First-principles data

Na2FrSbS4 (space group I-42m) by r2SCAN+rVV10 → hull distance 12 meV per atom, volumetric mass density 3.59 g/cm³, formation energy per atom including spin-orbit coupling -0.976 eV/atom
PdBaS2 (space group Cmcm) by r2SCAN+rVV10 → hull distance 15 meV per atom, cohesive energy per atom 4.65 eV/atom, volumetric mass density 5.05 g/cm³
C9H6N2O5 (space group P-1) by r2SCAN+rVV10 → hull distance 219 meV per atom, cohesive energy per atom 5.32 eV/atom, volumetric mass density 1.74 g/cm³
Zn3Sr2F10 (space group C2/m) by r2SCAN meta-GGA → hull distance 36 meV per atom, cohesive energy per atom 4.33 eV/atom, volumetric mass density 4.93 g/cm³
CsBaPuCl6 (space group P-31c) by r2SCAN+rVV10 → hull distance 92 meV per atom, cohesive energy per atom 4.19 eV/atom, volumetric mass density 3.50 g/cm³, formation energy per atom including spin-orbit coupling -2.561 eV/atom
V6MgO5F19 (space group P1) by r2SCAN+U+rVV10 → hull distance 39 meV per atom, volumetric mass density 3.45 g/cm³
Sc2ZnGeO6 (space group R3) by r2SCAN meta-GGA → hull distance 63 meV per atom, cohesive energy per atom 5.81 eV/atom, volumetric mass density 4.99 g/cm³
V2Cu2CaO8 (space group P2_1/c) by r2SCAN+U → hull distance 17 meV per atom, volumetric mass density 3.89 g/cm³
WZnBaF7 (space group P2_1/c) by r2SCAN+U → hull distance 40 meV per atom, volumetric mass density 6.18 g/cm³
ScBr3 (space group R-3) by r2SCAN+rVV10 → hull distance 0.0 meV per atom, cohesive energy per atom 4.12 eV/atom, volumetric mass density 3.95 g/cm³; vs experiment: cohesive energy 3.68 eV per atom (heats of formation), density 3.914 g/cm³
SrWON2 (space group P21/c) by r2SCAN meta-GGA → hull distance 15 meV per atom, cohesive energy per atom 6.03 eV/atom, volumetric mass density 8.11 g/cm³, formation energy per atom including spin-orbit coupling -1.577 eV/atom
Sr2PbMnCl8 (space group P2/m) by r2SCAN+U+rVV10 → hull distance 75 meV per atom, volumetric mass density 3.43 g/cm³, formation energy per atom including spin-orbit coupling -2.083 eV/atom
YTlGeBr6 (space group P312) by r2SCAN+rVV10 → hull distance 29 meV per atom, cohesive energy per atom 3.52 eV/atom, volumetric mass density 4.50 g/cm³, formation energy per atom including spin-orbit coupling -1.314 eV/atom
K4AgMg3F12 (space group Im-3m) by r2SCAN meta-GGA → hull distance 35 meV per atom, cohesive energy per atom 4.26 eV/atom, volumetric mass density 3.45 g/cm³
PdPt2Br6 (space group C2/c) by r2SCAN+rVV10 → hull distance 60 meV per atom, cohesive energy per atom 3.11 eV/atom, volumetric mass density 6.64 g/cm³, formation energy per atom including spin-orbit coupling -0.251 eV/atom
kusachiite (CuBi2O4) by r2SCAN meta-GGA → hull distance 0.0 meV per atom, cohesive energy per atom 3.99 eV/atom, volumetric mass density 8.58 g/cm³, formation energy per atom including spin-orbit coupling -1.043 eV/atom; vs experiment: density 8.5 g/cm³ (kusachiite)